r²SCAN+U+rVV10 shifted to the HSE06 gap predicts that RbMnSeCl6 (space group P1) has a calculated onset–gap separation (E_onset − E_gap) of 0.03 eV, a direct absorption edge (α = 10 μm⁻¹) of 1.45 eV, a direct absorption coefficient at 589 nm of 0.00 per μm and an ideal PCE at 0.5 μm absorber thickness (direct transitions only) of 17.8 %.
r²SCAN+U predicts that Sr2BiFeO6 (space group P21/c, monoclinic) has a lattice vibrational free energy at 50 K of 53 meV atom⁻¹, a lattice vibrational free energy at 100 K of 51 meV atom⁻¹, a lattice vibrational free energy at 200 K of 39 meV atom⁻¹, a lattice vibrational free energy at 298 K of 18 meV atom⁻¹, a lattice vibrational free energy at 600 K of -83 meV atom⁻¹ and a lattice vibrational free energy at 1000 K of -275 meV atom⁻¹.
r²SCAN+rVV10 gives Na3YI6 (space group C2, monoclinic) an energy separation between the two highest valence bands of 0.00 eV.
r2SCAN predicts that hambergite (Be2(BO3)(OH)) has an electron DOS effective mass of 0.56 m₀, a conduction-band effective DOS at 300 K of 1e+19 per cm³, an energy difference between the first and second conduction bands of 0.85 eV, a hole effective mass of 3.3 m₀, a density-of-states mass md* for holes of 3.4 m₀ and a Nv at 300 K of 1.6e+20 per cm³.
r2SCAN predicts that Nb5Fe (space group P4/mmm, tetragonal) (ε_biax = +0.8% in the (001) plane) has a lowest Γ-point phonon frequency excluding acoustic modes (imaginary reported as negative) of 63.82 cm⁻¹.
rVV10 predicts that C10H24P2O4 (space group C2/m, monoclinic) has a cell length b of 8.627 angstrom, a density ρ of 1.208 g cm⁻³, a ⟨dNN⟩ of 1.213 angstrom, a distance from oxygen to the closest atom in its first coordination shell of 1.270 angstrom and a first-shell O bond distance (max.) of 1.270 angstrom.
r2SCAN gives W2Cr4Al3C3 (space group C2/c, monoclinic) a D(EF) with spin-orbit interaction of 0.48 per eV per atom and a SOC-corrected cohesive energy of 5.32 eV/atom.
r2SCAN gives Zn2GeSe4 (space group I-42m, tetragonal) (remark: signs depend on the cell's orientation) a piezoelectric constant e14 of -0.03 C/m² and a piezoelectric constant e36 of -0.10 C/m².
r²SCAN+rVV10 gives the CsCl-type PrCd(100)/anti-bixbyite Mg3P2(100) interface (remark: this method failed a lab check: work of separation) a separation work of 2.02 J m⁻².
r²SCAN+rVV10 predicts that Ba6PN2F3 (space group C2/m) has a stiffness matrix element C44 of 14.2 GPa, a stiffness matrix element C55 of 19.2 GPa, a stiffness matrix element C66 of 17.6 GPa, a stiffness matrix element C15 of -4.8 GPa, a stiffness matrix element C25 of 0.2 GPa and a stiffness matrix element C35 of -0.3 GPa.
r2SCAN predicts that Ca3NiAl3Ge2 (space group P-62m, hexagonal) has a stiffness matrix element C11 of 127 GPa, a stiffness matrix element C12 of 33.9 GPa, a stiffness matrix element C13 of 43.2 GPa, a stiffness matrix element C33 of 137 GPa and a stiffness matrix element C44 of 69.8 GPa.
r²SCAN+U gives Cs3UI6 (space group P42/m, tetragonal) an average volume per atom of 50 Å³/atom.
HSE06 predicts that a (001)-oriented Sc2V3O8 surface (space group P-1, triclinic) (top layer Sc, then 2 O, from the bulk band edges) has a surface ionization potential of 2.6 eV.
r2SCAN gives Zr2Se2S (space group C2/m, monoclinic) a stiffness matrix element C11 of 138 GPa, a stiffness matrix element C12 of 42.2 GPa, a stiffness matrix element C13 of 50.7 GPa, a stiffness matrix element C22 of 141 GPa, a stiffness matrix element C23 of 58.2 GPa and a stiffness matrix element C33 of 118 GPa.
r²SCAN+rVV10 predicts that the neutral indium vacancy in InAl5Sb6 (space group Pm, monoclinic) (48-atom host supercell, chemical potentials taken from the elemental phases) (remark: doubtful: it includes the strain energy of another functional's geometry) has a formation enthalpy of 2.8 eV.
HSE06 predicts that MgZnS2 (space group Cm, monoclinic) has a calculated electronic band gap of 3.9 eV.